compound	symmetry	theory	result
Mo2Na2O7	#2	r2SCAN	effective electron mass at 14° to the [111] direction 6.0 m₀; effective electron mass at 14° to the [11−1] direction 6.5 m₀; effective electron mass at 23° to the [1−11] direction 12 m₀
V2LaRb3O8	#11	r2SCAN	b-axis electron effective mass 9.6 m₀; effective electron mass along c* 9.9 m₀
C9H10ClNO	#2	r²SCAN+rVV10	effective electron mass at 24° to the b* axis 3.1 m₀; effective electron mass at 13° to the [01−1] direction 6.1 m₀; electron effective mass m* along a direction tilted 7° from the reciprocal axis a* 12 m₀
BaCuO4	#2	r2SCAN	effective electron mass at 38° to the a direction 3.2 m₀; electron effective mass me* at 41° from c 4.2 m₀
CuMgMn3O8	C2/m	r²SCAN+U	b-axis electron effective mass 1.5 m₀; electron effective mass me* at 10° from c 4.3 m₀; electron effective mass m* along a direction tilted 10° from the reciprocal axis a* 11 m₀
GeAs2O7	#2	r2SCAN	effective electron mass at 13° to the [1−1−1] direction 0.43 m₀; electron effective mass m* along a direction tilted 21° from the reciprocal axis a* 0.45 m₀; effective electron mass at 11° to the [11−1] direction 0.49 m₀
CsLi2Sb	Pmmn	r²SCAN+rVV10	b-axis electron effective mass 0.25 m₀; electron effective mass along c 0.29 m₀; electron effective mass along the a axis 0.45 m₀
IrTeI	P21/m	r²SCAN+rVV10	electron effective mass at 13° from the normal to the ab plane 0.22 m₀; effective electron mass at 13° to the a direction 0.65 m₀; b-axis electron effective mass 0.89 m₀
CmPN2	#15	r2SCAN	electron effective mass me* at 10° from c 0.60 m₀; b-axis electron effective mass 0.68 m₀; electron effective mass m* along a direction tilted 10° from the reciprocal axis a* 1.0 m₀
ZnBi2O5	#61	r2SCAN	electron effective mass along the a axis 0.41 m₀; electron effective mass along c 0.43 m₀; b-axis electron effective mass 0.45 m₀
VCr2LiO6	#146	r²SCAN+U	electron effective mass in the ab plane 21 m₀; electron effective mass along c 6.0 m₀
AgCuAl2Te4	I-4	r²SCAN+rVV10	electron effective mass in the ab plane 0.16 m₀; electron effective mass along c 0.16 m₀